Computed values

crystal, space group, system, theory, result
FeVTi2, P4/mmm, -, r2SCAN+SOC, orbital magnetic moment of vanadium with spins along c -0.020 Bohr magnetons; m_L(V) with spins along the a direction -0.019 Bohr magnetons; m_L(Fe) with spins along the a direction 0.003 Bohr magnetons
orthorhombic zinc germanium nitride, Pna2_1, temperature: 300, r2SCAN+rVV10, r2SCAN BTE lattice thermal conductivity along c at 300 K 71.97 W/(m K)
ZrYAs, I4/mmm, "neutral Zr vacancy (V_Zr), 30-atom host supercell, chemical potentials taken from the elemental phases", r2SCAN meta-GGA, formation energy 0.57 eV
InBa3S4Cl, I4/mcm, -, r2SCAN+SOC, band gap E_g including spin-orbit coupling (r2SCAN) 3.27 eV
PdNi, Cmcm, spins ferromagnetic, LAK, total magnetic moment per atom 0.54 μB/atom
Sn2AgTeS3, R-3m, -, r2SCAN+rVV10, E above hull 60 meV per atom; cohesive energy E_c 3.46 eV atom⁻¹; ρ 5.25 g/cm³; ΔE_f with SOC -0.333 eV atom⁻¹
Mg2Cu3In, P63/mmc, -, r2SCAN meta-GGA, real dielectric function ε_1(633 nm) -15; Im(ε) at 633 nm 29
Ni4Y2MgSi3, P-4m2, "+1.5% equibiaxial strain in (110), other strain components zero", HSE06 hybrid DFT, calculated VBM–CBM gap 0.00 eV